Calculated properties

rhombohedral Rb3Pd2O6 (R-3, rhombohedral); r2SCAN; energy above the ground-state hull 0.0 meV/atom; cohesive energy 3.50 eV/atom; N(E_F) 0.26 per eV per atom; γ_band 6.6 mJ/(mol K²); theoretical density 4.79 g/cm³